Computed values

## GdCu2Ge2 (I4/mmm)
DFT (PBEsol) results
cell volume (Z = 2): 164.9 Å³
volume per atom: 16.49 Å³